We ran OFR2 on Co3 Mn5 in #65 and found that its density is 8.67 g/cm³ and its states at Fermi level is 0.51 per eV per atom.

We ran r²SCAN on Ag2 As6 Si3 Sn2 in #121 and found that its density is 5.44 g/cm³, its energy above competing phases is 12 meV/atom, its cohesive energy is 3.42 eV/atom and its states at Fermi level is 0.01 per eV per atom.

We ran r²SCAN+rVV10 on a-Sb–P–Te (34 at.% Sb, 14 at.% P and 52 at.% Te) (remark: a learned potential made the glass) and found that its density is 5.559 g/cm³, its Young's modulus is 21.202 GPa, its mean coordination is 2.703, its mean bond length is 2.794 Å and its formation energy is 0.034 eV/atom.

We ran r²SCAN+rVV10 on Ca1 F6 Si1 in #148 and found that its density is 3.03 g/cm³, its energy above competing phases is -71 meV/atom and its cohesive energy is 5.35 eV/atom. Experimentally, Ca1 F6 Si1 (phase not stated) has a density of 2.662 g/cm³ (290.7 K).

When Te4 V3 in #12 is calculated with r²SCAN+rVV10, the density is 6.59 g/cm³, the energy above competing phases is 0 meV/atom, the cohesive energy is 4.14 eV/atom and the states at Fermi level is 0.18 per eV per atom.

We ran r²SCAN+U on 12R-Rb2LiFeF6 and found that its density is 4.05 g/cm³ and its energy above competing phases is -9 meV/atom.

We ran r²SCAN+rVV10 on Ge2 Sn1 Te3 in #156 and found that its density is 6.23 g/cm³, its energy above competing phases is 28 meV/atom and its cohesive energy is 3.30 eV/atom.

When BaBiO2(NO3) in Cm is calculated with r²SCAN+rVV10, the density is 5.66 g/cm³, the energy above competing phases is -16 meV/atom and the cohesive energy is 4.52 eV/atom.

When B1 Co1 Ni1 in #127 is calculated with r²SCAN, the density is 8.29 g/cm³, the energy above competing phases is 24 meV/atom, the cohesive energy is 5.41 eV/atom and the states at Fermi level is 0.54 per eV per atom.

When Ir1 Ti1 Zr1 in #74 is calculated with r²SCAN, the density is 10.48 g/cm³, the energy above competing phases is -48 meV/atom, the cohesive energy is 6.67 eV/atom and the states at Fermi level is 0.72 per eV per atom.

We ran r²SCAN on In1 Ta1 V2 in #63 and found that its density is 9.74 g/cm³, its energy above competing phases is 9 meV/atom and its cohesive energy is 5.04 eV/atom.

We ran r²SCAN+D4 on Sb2 Te3 in #12 and found that its density is 6.15 g/cm³ and its energy above competing phases is 35 meV/atom. In the lab, Sb2 Te3 (R-3m) shows a density of 6.5 g/cm³ (300 K).